Compound; Space group; Theory; Result
Na3Cr2TiS6; No. 12; r2SCAN shifted to the HSE06 gap; "calculated E_onset − Eg 0.02 eV; absorption threshold for vertical transitions at α = 10 μm⁻¹ 3.26 eV; absorption coefficient at 589 nm from direct transitions 2.7 per μm; η_max of an ideal 0.5 μm thick solar cell (direct transitions only) 17.2 %"
La3O3Cl; No. 148; r2SCAN shifted to the HSE06 gap; "calculated E_onset − Eg 0.21 eV; absorption threshold for vertical transitions at α = 10 μm⁻¹ 1.33 eV; absorption coefficient at 589 nm from direct transitions 25 per μm; η_max of an ideal 0.5 μm thick solar cell (direct transitions only) 25.4 %"
La2CuAsS5; No. 36; r2SCAN shifted to the HSE06 gap; "calculated E_onset − Eg 0.55 eV; absorption threshold for vertical transitions at α = 10 μm⁻¹ 1.92 eV; absorption coefficient at 589 nm from direct transitions 21 per μm; η_max of an ideal 0.5 μm thick solar cell (direct transitions only) 17.7 %"
AgAlTe2; No. 122; r2SCAN+rVV10 shifted to the HSE06 gap; "calculated E_onset − Eg 0.18 eV; absorption threshold for vertical transitions at α = 10 μm⁻¹ 3.02 eV; absorption coefficient at 589 nm from direct transitions 0.00 per μm; η_max of an ideal 0.5 μm thick solar cell (direct transitions only) 16.2 %"
LiPdPaS3; No. 63; r2SCAN+rVV10 shifted to the HSE06 gap; "calculated E_onset − Eg 0.45 eV; absorption threshold for vertical transitions at α = 10 μm⁻¹ 2.10 eV; absorption coefficient at 589 nm from direct transitions 11 per μm; η_max of an ideal 0.5 μm thick solar cell (direct transitions only) 17.1 %"
EuIr4In2Ge4; I-42m; r2SCAN shifted to the HSE06 gap; "calculated E_onset − Eg 0.48 eV; absorption threshold for vertical transitions at α = 10 μm⁻¹ 0.91 eV; absorption coefficient at 589 nm from direct transitions 25 per μm; η_max of an ideal 0.5 μm thick solar cell (direct transitions only) 5.1 %"
KPuS2; No. 166; r2SCAN+rVV10 shifted to the HSE06 gap; "calculated E_onset − Eg 0.65 eV; absorption threshold for vertical transitions at α = 10 μm⁻¹ 2.56 eV; absorption coefficient at 589 nm from direct transitions 0.00 per μm; η_max of an ideal 0.5 μm thick solar cell (direct transitions only) 10.6 %"
ordered Sn0.5Ge0.5S; No. 31; r2SCAN+rVV10 shifted to the HSE06 gap; "calculated E_onset − Eg 0.53 eV; absorption threshold for vertical transitions at α = 10 μm⁻¹ 2.25 eV; absorption coefficient at 589 nm from direct transitions 8.7 per μm; η_max of an ideal 0.5 μm thick solar cell (direct transitions only) 17.0 %"
CsLiUS3; No. 63; r2SCAN+rVV10 shifted to the HSE06 gap; "calculated E_onset − Eg 0.13 eV; absorption threshold for vertical transitions at α = 10 μm⁻¹ 3.00 eV; absorption coefficient at 589 nm from direct transitions 0.00 per μm; η_max of an ideal 0.5 μm thick solar cell (direct transitions only) 6.8 %"
CsGeTaS5; No. 2; r2SCAN+rVV10 shifted to the HSE06 gap; "calculated E_onset − Eg 0.06 eV; absorption threshold for vertical transitions at α = 10 μm⁻¹ 2.01 eV; η_max of an ideal 0.5 μm thick solar cell (direct transitions only) 26.9 %"
Ti3TeS8; No. 166; r2SCAN+rVV10 shifted to the HSE06 gap; "calculated E_onset − Eg 0.41 eV; absorption threshold for vertical transitions at α = 10 μm⁻¹ 1.64 eV; absorption coefficient at 589 nm from direct transitions 49 per μm; η_max of an ideal 0.5 μm thick solar cell (direct transitions only) 21.0 %"
C9H9NO3; No. 2; r2SCAN+rVV10 shifted to the HSE06 gap; "calculated E_onset − Eg 0.05 eV; absorption threshold for vertical transitions at α = 10 μm⁻¹ 2.67 eV; absorption coefficient at 589 nm from direct transitions 0.00 per μm; η_max of an ideal 0.5 μm thick solar cell (direct transitions only) 11.0 %"
K2LiCuCl6; No. 14; r2SCAN+rVV10 shifted to the HSE06 gap; "calculated E_onset − Eg 0.09 eV; absorption threshold for vertical transitions at α = 10 μm⁻¹ 1.90 eV; absorption coefficient at 589 nm from direct transitions 58 per μm; η_max of an ideal 0.5 μm thick solar cell (direct transitions only) 28.7 %"
La2ZrN2Se2; No. 139; r2SCAN shifted to the HSE06 gap; "calculated E_onset − Eg 0.05 eV; absorption threshold for vertical transitions at α = 10 μm⁻¹ 2.89 eV; absorption coefficient at 589 nm from direct transitions 3.8 per μm; η_max of an ideal 0.5 μm thick solar cell (direct transitions only) 29.0 %"
RaLuFe4O7; No. 1; r2SCAN+U shifted to the HSE06 gap; "calculated E_onset − Eg 0.08 eV; absorption coefficient at 589 nm from direct transitions 0.00 per μm; η_max of an ideal 0.5 μm thick solar cell (direct transitions only) 15.6 %"
Ce4CmO10; No. 139; r2SCAN shifted to the HSE06 gap; "calculated E_onset − Eg 0.72 eV; absorption threshold for vertical transitions at α = 10 μm⁻¹ 3.11 eV; absorption coefficient at 589 nm from direct transitions 1.2 per μm; η_max of an ideal 0.5 μm thick solar cell (direct transitions only) 13.1 %"